CaFe6Ga6 (space group Immm) by r2SCAN → volume of the unit cell (26 atoms) 374.7 Å³, volume per atom 14.41 Å³
ZnMgO2 (space group R-3m) by r2SCAN → cell volume (hexagonal axes) 228.2 Å³, number of atoms in the cell 24
Y2ScZrO5N (space group P31m) by r2SCAN → unit cell volume 410.1 Å³, number of atoms in the cell 30
Sn2Ag5Cu (space group Pm) by PBEsol → unit cell volume (Z = 1) 139.8 Å³